Calculated properties

Within PBEsol, B33 NiZr is found to have a cell volume V of 129.2 Å³ and a number of atoms in the cell of 8.
Sc4PTe4 in C2/m was studied in HSE06, where its cell volume V (18 atoms) equals 462.3 Å³.
bcc Ti was studied in r2SCAN, where its cell volume V (2 atoms) equals 34.39 Å³.
Within PBEsol, NaInO2 in R-3m is found to have a cell volume V (hexagonal axes) of 149.5 Å³ and a number of formula units Z of 3.
Within LDA, V3Nb intermetallic in P4/mmm is found to have a cell volume V of 54.95 Å³ and a number of atoms in the cell of 4.
Mg2In7 intermetallic in C2/m was studied in r2SCAN, where its cell volume V equals 441.7 Å³ and its number of atoms in the cell equals 18.
gallium aluminum arsenide (GaAl5As6) in Pmm2 was studied in PET-MAD-S 1.6 (machine-learned potential), where its cell volume V (12 atoms) equals 274.9 Å³.
PbCd2S3 in P1 was studied in PBE (remark: doubtful: the cells may differ in a second way, such as a distortion that only some of them made, so their differences needn't come from the stated change), where its cell volume V equals 158.9 Å³, its number of atoms in the cell equals 6 and its volume per atom equals 26.49 Å³.
Within PET-OMat-S (machine-learned potential), sodium zinc arsenide (NaZn4As3) in R-3m is found to have a cell volume V (hexagonal axes, 24 atoms) of 507.5 Å³ and a volume per atom of 21.15 Å³.
In4Pd4AgZnAu2 in Cm was studied in PBEsol, where its cell volume V equals 406.0 Å³ and its number of formula units Z equals 2.
Within r2SCAN, CaHgCd intermetallic in P-6m2 is found to have a cell volume V of 76.11 Å³ and a number of formula units Z of 1.
Within PBEsol, B11 AgTi is found to have a cell volume V (Z = 2) of 66.47 Å³.
Within TM, TaCu3 intermetallic in P-6m2 is found to have a cell volume V of 53.52 Å³ and a number of atoms in the cell of 4.
Within r2SCAN, lithium indium gallium telluride (Li2InGaTe4) in I-4 is found to have a cell volume V of 507.5 Å³ and a number of formula units Z of 2.
Within r2SCAN, CaZnAl intermetallic in Imma is found to have a cell volume V of 243.0 Å³ and a number of atoms in the cell of 12.
cadmium copper oxide (CdCu7O8) in P3m1 was studied in PET-OMat-S (machine-learned potential), where its cell volume V (16 atoms) equals 194.5 Å³ and its volume per atom equals 12.15 Å³.
Within r2SCAN, W2Zr3C5 in R-3m is found to have a cell volume V (hexagonal axes) of 356.9 Å³ and a number of formula units Z of 3.
MgNi2Al intermetallic in P4/mmm was studied in mBEEF, where its cell volume V (Z = 1) equals 50.42 Å³ and its volume per atom equals 12.61 Å³.
Within r2SCAN+rVV10, yttrium iodide (YI) in R-3m is found to have a cell volume V (hexagonal axes) of 425.0 Å³, a number of formula units Z of 6 and a volume per atom of 35.42 Å³.
Within r2SCAN, KLaSn2O6 in P4/mmm is found to have a cell volume V of 134.3 Å³ and a number of formula units Z of 1.
TaVP in Pnma was studied in r2SCAN, where its cell volume V (12 atoms) equals 165.5 Å³.
Within GFN1-xTB (tight binding), NbSi5C6 in P3m1 is found to have a cell volume V (12 atoms) of 140.5 Å³.
Li2BaCaBi2 intermetallic in C2/m was studied in HSE06, where its cell volume V equals 351.8 Å³ and its number of formula units Z equals 2.
cerium molybdenum carbide (Ce2Mo2C3) in C2/m was studied in r2SCAN, where its cell volume V (14 atoms) equals 212.5 Å³ and its volume per atom equals 15.18 Å³.